First-principles data

orthorhombic Ba₂RhPdIn₆(011) surface [Immm, #71], Pd termination above Ba and, on the other side, Ba termination above In; DFT (r2SCAN); mean surface energy γ: 0.66 J m⁻²; mean direction-averaged surface stress (tensile positive): 0.8 N/m
monoclinic Cu₃Se₂F₂ [P2₁/c, #14]; DFT (r2SCAN); volume dependence of the magnetic moment, ∂ln m/∂ln V: 0.72; hydrostatic bulk modulus: 27.7 GPa